Calculated properties

When DyTmO₂(OH)₂ in Pm is calculated with r2SCAN meta-GGA, the nearest neighbours (O–H) is 0.96 Å, the nearest neighbours (Tm–O) is 2.22 Å and the nearest neighbours (Dy–O) is 2.26 Å.
We ran r2SCAN+rVV10 on Tl2CeYS4 in P2/m and found that its nearest neighbours (Y–S) is 2.75 Å, its nearest neighbours (Ce–S) is 2.84 Å and its nearest neighbours (Tl–S) is 3.19 Å.